1. Mo2CrSi in Ama2: r²SCAN avg. Bader charge (Mo) 0.10 e, avg. Bader charge (Cr) 0.49 e, avg. Bader charge (Si) -0.69 e
2. Li2GaAlS4 in I-4: r²SCAN avg. Bader charge (Li) 0.89 e, avg. Bader charge (Ga) 1.34 e, avg. Bader charge (Al) 2.35 e, avg. Bader charge (S) -1.37 e